First-principles data

HfZr2Ni4Si4 in Immm, no. 71 by DFT (r2SCAN) -> Si 3p PDOS per atom integrated over occupied states 3.1, silicon 3p band centre (filled states only, Fermi level at zero) -3.88 eV
TlY(SeO4)2 in C2/m, no. 12 by DFT (r2SCAN) -> Se 4p PDOS per atom integrated over occupied states 1.4, VBM-referenced center of mass of the occupied Se 4p partial DOS -5.36 eV, O 2p PDOS per atom integrated over occupied states 4.9, VBM-referenced center of mass of the occupied O 2p partial DOS -2.19 eV
Sc3Mg3CuGe2 in P-62m, no. 189 by DFT (r2SCAN) -> Sc 3d PDOS per atom integrated over occupied states 2.0, scandium 3d band centre (filled states only, Fermi level at zero) -1.89 eV, Cu 3d PDOS per atom integrated over occupied states 9.8, copper 3d band centre (filled states only, Fermi level at zero) -3.59 eV, Ge 4s PDOS per atom integrated over occupied states 1.5, germanium 4s band centre (filled states only, Fermi level at zero) -9.01 eV
orthorhombic LaLuO3 by DFT (r2SCAN) -> La 5d PDOS per atom integrated over occupied states 1.2, VBM-referenced center of mass of the occupied La 5d partial DOS -2.29 eV, La 4f PDOS per atom integrated over occupied states 0.2, VBM-referenced center of mass of the occupied La 4f partial DOS -1.45 eV, Lu 5d PDOS per atom integrated over occupied states 1.2, VBM-referenced center of mass of the occupied Lu 5d partial DOS -2.39 eV